Simulation summary

With r2SCAN, we obtain for orthorhombic MoZn₅ (Cmmm) a G of 67.4 GPa, a Young's modulus (Y) of 172 GPa, a Poisson's ratio of 0.28, a mass density of 8.33 g/cm^3, a bulk modulus of 130 GPa and an elastic anisotropy index Aᵁ of 0.54. Calculations on orthorhombic MoNbW (Fmm2) with r2SCAN yield a DOS at E_F with SOC of 0.47 per eV per atom. Calculations on tetragonal Ba₂Cl₂MgS₂ (I4/mmm) with PBEsol (remark: doubtful: two programs disagree under PBEsol) yield a double refraction (n_e − n_o) of -0.064. Calculations on monoclinic Se₄Y₃ (C2/m) with r2SCAN+rVV10 yield a width of the energy range where the principal components of Re ε differ in sign of 0.24 eV and an average interband contribution to Im(ε) in the 800–2500 nm range of 7.5. With HSE06, we obtain for a native aluminum interstitial (Alᵢ) in orthorhombic ordered Ga₀.₂Al₀.₈P (Imm2) (remark: further charges may be stable) a (0/+) donor level above the valence band of 2.23 eV and a donor ionization energy (0/+) of 0.05 eV. With SG4, we obtain for monoclinic Ag₆In (C2/m) a volume of 17.3 Å³ per atom. With r2SCAN+D3(BJ), we obtain for In2Te5 (C2/m) (+2.25% uniaxial strain along [010]) a strain energy E_s of 2.619 meV atom⁻¹ and a uniaxial stress (tension positive) of 1.066 GPa. With MACE-MPA-0 (machine-learned potential), we obtain for orthorhombic Al₅Co₂IrNiRu (Amm2) a formation energy of -0.71 eV per atom. With HSEsol, we obtain for Mn6GaGe (P4/mmm) (-2% biaxial strain in the (100) plane) (remark: doubtful) a strain energy E_s of 5.549 meV atom⁻¹ and an average in-plane normal stress (+ tensile, − compressive) of -3.065 GPa. Calculations on triclinic CuGd₃O₆ (P1̄) with r2SCAN yield a B_0 of 138 GPa. With r2SCAN, we obtain for GdSi2 on Si(110), with segregated Cl an interface energy per unit area of 0.15 J m-2. With SevenNet-0 (machine-learned potential), we obtain for cubic Cu₄InSr (F4̄3m) (remark: without LO-TO splitting) a highest phonon wavenumber at q = 0 (without LO–TO splitting) of 216 1/cm. With HSE06, we obtain for a (112̄0) slab of rhombohedral Co₂MoSi₃ (R3m) (film thickness 5.7 Å) a surface EA of 4.47 eV. With r2SCAN, we obtain for Fe4BiAs12 (Im-3) a formation energy of -0.02 eV per atom. Calculations on Ca2FeCo3Si2P2 (C2) with HSE06 yield a calculated VBM–CBM gap of 0.00 eV. Calculations on PdCuAsO (P4/nmm) with r2SCAN yield a net spin moment of 0.00 μB/atom. With r2SCAN, we obtain for Rh5IrIn6 (P2/m) a worst-axis resistivity scaling figure of merit ρ_0 × λ of 24.2 ×10⁻¹⁶ Ω m². Calculations on monoclinic Mg₂S₃Zn (Cc) with r2SCAN yield a largest electro-optic tensor element r_ij of 0.71 pm/V, a (n³r)_max of 6.21 pm/V and a maximum n³r/ε with ε along the applied field of 0.88 pm/V. With r2SCAN, we obtain for tetragonal AuCoSc₂ (P4/mmm) a worst-axis resistivity scaling figure of merit ρ_0 × λ of 15.2 ×10⁻¹⁶ Ω m² and a transport spin polarization of 66 %. Calculations on triclinic C₁₈H₁₀F₄ (P1̄) with r2SCAN + SOC yield a spin splitting of the valence band of 0.00 meV, a k-linear spin-splitting coefficient of the valence band of 0.00 eV Å, a conduction-band spin splitting of 0.00 meV and a spin-splitting coefficient α for conduction electrons of 0.00 eV Å. Calculations on orthorhombic BTa₄Te₈ (Pbam) with r2SCAN+rVV10 yield a Ta root mean square displacement (1D RMSD) at 0 K of 0.029 Å, a B root mean square displacement (1D RMSD) at 0 K of 0.053 Å and a Te root mean square displacement (1D RMSD) at 0 K of 0.037 Å. With r2SCAN, we obtain for orthorhombic CILa₂N₃ (Cmmm) a density-of-states mass of conduction electrons of 0.85 m0, a CB effective density of states at room temperature of 2e+19 per cm³, a spacing of the two lowest CBs of 0.86 eV, a m_h of 1.6 m0, a density-of-states mass m_d* for holes of 1.9 m0 and a N_v at room temperature of 6.4e+19 per cm³. Calculations on monoclinic Si₅Sn (P2/c) (keeping the GeSi₅ lattice) with SCAN0 yield a calculated minimum vertical band gap of 1.392 eV. With PBEsol, we obtain for orthorhombic AlAsB₃P₃ (Pmm2) a lowest optical-branch frequency at the BZ center (negative for an imaginary mode) of 96.20 1/cm.